Calculated properties

crystal, space group, case, functional, remark, surface EA [eV]
zircon-type thulium orthovanadate, -, "(110) facet, terminated by 2 O, with TmV beneath, from the bulk band edges", HSE06, 4f levels left out, 4.56
Pb2HgCrO6, P-1, "(010) facet, O-terminated, with O and CrO beneath, from the bulk band edges", r2SCAN+rVV10, -, 4.47
Ga3AlN2P2, R3m, "(11-20) facet, thickness t = 8.8 Å", vdW-DF3-opt2, -, 4.85
BaMn(PO4)F2, P21/c, "(010) facet, O-terminated, with Ba beneath, from the bulk band edges", r2SCAN+U, -, 3.48
yttrium trifluoride, P-3c1, "(10-11) facet, terminated by 2 F, with F beneath, from the bulk band edges", r²SCAN, -, 2.08
Ga2AlVO6, C2/c, "(100) facet, Ga-terminated, with O beneath, from the bulk band edges", HSE06, -, 3.87
spinel zinc aluminum sulfide, -, "(111) facet, terminated by half a layer of Al, with S beneath, from the bulk band edges", HSE06, -, 4.47
1:2 ordered perovskite barium magnesium niobium oxide, -, "(0001) facet, terminated by half a layer of Mg, with BaO3 beneath, from the bulk band edges", r²SCAN, -, 0.81